DFT results

[r2SCAN meta-GGA] intermetallic Lu2AuZn (space group Fm-3m): volume of the unit cell = 339.0 Å³, number of formula units Z = 4
[vdW-DF] Au2HgPbTe4 (space group I-42m): volume of the unit cell (16 atoms) = 596.9 Å³
[r2SCAN+rVV10] KBa3SnSb (potassium barium tin antimonide) (space group R3m): volume of the unit cell (hexagonal axes, Z = 3) = 858.8 Å³
[GGA-PBEsol] beta-triniobium octabromide: volume of the unit cell (hexagonal axes, 66 atoms) = 1692 Å³
[BLYP] ordered Mg0.5Cd0.5S (space group Pm): volume of the unit cell (8 atoms) = 227.2 Å³, volume per atom = 28.40 Å³
[PET-OMat-S (machine-learned potential)] intermetallic CrIr3 (space group Pm-3m): volume of the unit cell (Z = 1) = 55.65 Å³, volume per atom = 13.91 Å³
[r2SCAN meta-GGA] Co2Si2O7 (space group P-31m): volume of the unit cell (11 atoms) = 121.7 Å³, volume per atom = 11.06 Å³
[HSE06 hybrid DFT] Sc2Zr2Se3S3 (space group Pm): volume of the unit cell = 229.9 Å³, number of formula units Z = 1
[PET-OMat-S (machine-learned potential)] LaZnGa (space group Ima2): volume of the unit cell = 274.8 Å³, number of formula units Z = 4, volume per atom = 22.90 Å³
[MACE-MPA-0 (machine-learned potential)] intermetallic Ca8CoPt (space group Fm-3m): volume of the unit cell (40 atoms) = 1426 Å³
[r2SCAN+rVV10] Ba3InN (space group C2/m): volume of the unit cell (Z = 4) = 704.2 Å³, volume per atom = 35.21 Å³
[r2SCAN+SOC] intermetallic SrYZn4 (space group Immm): volume of the unit cell (12 atoms) = 265.6 Å³
[r2SCAN+rVV10] Cr2TiO8 (chromium titanium oxide) (space group C2/m): volume of the unit cell = 284.0 Å³, number of atoms in the cell = 22, volume per atom = 12.91 Å³
[CHGNet 0.3.0 (machine-learned potential)] CaCoNiP2 (calcium cobalt nickel phosphide) (space group I-4m2): volume of the unit cell (10 atoms) = 141.3 Å³
[GFN1-xTB (tight binding)] ordered In0.4Ga0.6As (space group R3m): volume of the unit cell (hexagonal axes, 30 atoms) = 745.2 Å³
[GGA-PBE] Cd2ZnS2Te (space group Imm2): volume of the unit cell (Z = 2) = 325.3 Å³, volume per atom = 27.11 Å³